Computed values

PBEsol+DMFT predicts that LaCo (space group No. 194) ((0001)-plane biaxial strain: +0.5%) has a Sommerfeld constant of 16.866 mJ/(mol K²).
PET-OMat, harmonic, on a structure that the potential relaxed and DFT didn't gives Mg2WFe (space group No. 129) an edge ratio ν_high/ν_low of the lowest-lying vibrational band gap predicted by an ML potential (1 for a gapless spectrum) of 1, a zero-point vibrational energy (ZPVE) from a machine-learning interatomic potential of 30.6 meV per atom and a MLIP vibrational entropy S_vib at 298 K of 131.6 J/(mol K).